Crystal & Symmetry & System & Theory & Remark & Result \\
\hline
Tl2SnS3 & P-1 & - & r2SCAN+rVV10 & - & average Bader charge of Tl 0.63 e; average Bader charge of Sn 1.55 e; average Bader charge of S -0.94 e \\
Sc4Al3GaO12 & P-1 & - & SevenNet-0 (machine-learned potential) & - & bulk modulus 193 GPa \\
Al5P2Sb3 & I-4m2 & - & DFT (LDA) & doubtful: it includes the strain energy of another functional's geometry & E_form -0.28 eV/atom \\
EuCrAmZrO6 & F-43m & - & DFT-HSE06 & - & largest unsigned sphere-projected magnetic moment among europium sites 6.77 μ_B; largest unsigned sphere-projected magnetic moment among americium sites 5.96 μ_B; largest unsigned sphere-projected magnetic moment among chromium sites 2.36 μ_B \\
kesterite CZGeS & I-4 & - & DFT-PBEsol & - & atomic volume 18.2 A^3/atom \\
CaGeTe2 & R-3m & - & r2SCAN+rVV10 & - & E above hull 101 meV per atom; cohesive energy 3.72 eV/atom; calculated density 5.19 g/cm3; formation energy per atom including spin-orbit coupling -0.889 eV/atom \\
Zr6BeB11 & P-62m & - & DFT-r2SCAN & - & bulk modulus 232 GPa \\
wurtzite aluminium nitride & - & native N interstitial neighboring an interstitial H atom & DFT-HSE06 & - & binding energy (isolated defects minus complex) for EF at the VBM -0.88 eV; binding energy (isolated defects minus complex) for EF at midgap 2.34 eV; binding energy (isolated defects minus complex) for neutral pair from neutral constituents 3.71 eV \\
MgCu4Al3 & P4/mmm & - & DFT-r2SCAN & - & ρλ along the worst axis 11.8 ×10⁻¹⁶ Ω m² \\
CsScCdBr6 & P312 & - & DFT-HSE06 & without LO-TO splitting & ω_max(Γ) 254 cm⁻¹ \\
BeZnSi2P4 & I-4 & Al replacing Si, site 2b at 0 0 0.5, in the growth that favours it most & r2SCAN with HSE06 band edges & - & E_form at the VBM (q = 0) 1.10 eV; E_form at the VBM (q = -1) 1.17 eV \\
Ba2Ca2BiSbO & I4mm & - & r2SCAN + SOC & The undoped crystal's own electrons and holes change the coefficient by 10 μV/K or more up to 10¹⁹ per cm³ at 600 K and up to 10¹⁹ at 900 K, and the second set's often at heavier doping and lower temperature too. Those values hang on the gap, and on giving electrons and holes the same relaxation time. r2SCAN usually makes a gap too narrow. HSE06 gives these bands a gap of 0.39 eV & intrinsic carrier density at 300 K 3.2e+16 per cm³; intrinsic carrier density at 600 K 1.2e+18 per cm³; intrinsic carrier density at 900 K 5.4e+18 per cm³ \\
Cd5S4Se & R3m & - & Stillinger-Weber (force field) & without LO-TO splitting & ω_max(Γ) 377 cm⁻¹ \\
Hf2TaSe6 & - & neutral Hf-on-Ta antisite in a sheet, 36-atom cell, from the pure elements & DFT-r2SCAN & - & formation energy -2.09 eV \\
RuMo3 & P2_1/m & - & DFT-PBEsol & - & atomic volume 15.0 A^3/atom \\
Sr2Rh3As4 & P4mm & - & DFT-r2SCAN & - & strontium 4d density of states at the Fermi energy per eV per strontium atom 0.25; rhodium 4d density of states at the Fermi energy per eV per rhodium atom 0.70; arsenic 4s density of states at the Fermi energy per eV per arsenic atom 0.012; arsenic 4p density of states at the Fermi energy per eV per arsenic atom 0.30 \\